DFT results

crystal	symmetry	system	method	remark	result
Ca3SrTe4	Cmmm, No. 65	Mn_Ca, Wyckoff 2b, (x, y, z) = (0.5, 0, 0)	r2SCAN+rVV10 with HSE06 band edges	-	no. of unpaired electrons for defect charge +1 4; no. of unpaired electrons for defect charge 0 5
SiC	P6_3mc, No. 186	B_C, Wyckoff position 2a (0, 0, 0.17)	r2SCAN with HSE06 band edges	-	no. of unpaired electrons for defect charge +1 0.00; no. of unpaired electrons for defect charge 0 1; no. of unpaired electrons for defect charge -1 0.00
SnMgAsP	I2_12_12_1, No. 24	V_P	r2SCAN+rVV10 with HSE06 band edges	-	no. of unpaired electrons for defect charge +1 0.00; no. of unpaired electrons for defect charge 0 1; no. of unpaired electrons for defect charge -1 0.00
BeNa2B2O5	C2/c, No. 15	V_B	r2SCAN with HSE06 band edges	-	no. of unpaired electrons for defect charge +2 1; no. of unpaired electrons for defect charge +1 0.00; no. of unpaired electrons for defect charge 0 1; no. of unpaired electrons for defect charge -1 0.00; no. of unpaired electrons for defect charge -2 1; no. of unpaired electrons for defect charge -3 0.00
rhombohedral TiBaO3	-	Mo_i	r2SCAN with HSE06 band edges	further charges may be stable	no. of unpaired electrons for defect charge -1 1
Ti4BaO9	Pmmn, No. 59	Ti_i	r2SCAN with HSE06 band edges	further charges may be stable	no. of unpaired electrons for defect charge +4 0.00; no. of unpaired electrons for defect charge +3 1; no. of unpaired electrons for defect charge +2 2; no. of unpaired electrons for defect charge +1 1; no. of unpaired electrons for defect charge 0 0.00
IrP3O9	P-1, No. 2	V_Ir, Wyckoff position 1a (0, 0, 0)	r2SCAN with HSE06 band edges	further charges may be stable	no. of unpaired electrons for defect charge -2 1; no. of unpaired electrons for defect charge -3 0.00
VAlO4	P-1, No. 2	Cr_V, Wyck. 2i, x/a = 0.48, y/b = 0.2, z/c = 0.38	r2SCAN with HSE06 band edges	-	no. of unpaired electrons for defect charge +1 0.00; no. of unpaired electrons for defect charge 0 1; no. of unpaired electrons for defect charge -1 2
PbAs2O6	P-31m, No. 162	O_i	r2SCAN with HSE06 band edges	-	no. of unpaired electrons for defect charge +1 1; no. of unpaired electrons for defect charge 0 0.00; no. of unpaired electrons for defect charge -1 1; no. of unpaired electrons for defect charge -2 0.00
CdMgSi2As4	I-4, No. 82	V_Mg	r2SCAN with HSE06 band edges	further charges may be stable	no. of unpaired electrons for defect charge -1 1; no. of unpaired electrons for defect charge -2 0.00
spinel Ga2ZnO4	Fd-3m, No. 227	Mg_Ga	r2SCAN with HSE06 band edges	further charges may be stable	no. of unpaired electrons for defect charge 0 1; no. of unpaired electrons for defect charge -1 0.00
Y2MgSe4	Fd-3m	Mg on Y's site	r2SCAN+rVV10 with HSE06 band edges	further charges may be stable	no. of unpaired electrons for defect charge 0 1; no. of unpaired electrons for defect charge -1 0.00
Y2O2Te	I4/mmm, No. 139	Y_i	r2SCAN with HSE06 band edges	further charges may be stable	no. of unpaired electrons for defect charge +3 0.00; no. of unpaired electrons for defect charge +2 1; no. of unpaired electrons for defect charge +1 0.00
chalcopyrite MgSiP2	I-42d, No. 122	Li_Mg	r2SCAN with HSE06 band edges	further charges may be stable	no. of unpaired electrons for defect charge 0 1; no. of unpaired electrons for defect charge -1 0.00
MgCu2GeTe4	I-42m, No. 121	Sb_Ge	r2SCAN+rVV10 with HSE06 band edges	-	no. of unpaired electrons for defect charge +1 0.00; no. of unpaired electrons for defect charge 0 1
CuSr2O2Br	R-3m, No. 166	V_Cu	r2SCAN with HSE06 band edges	-	no. of unpaired electrons for defect charge 0 1; no. of unpaired electrons for defect charge -1 0.00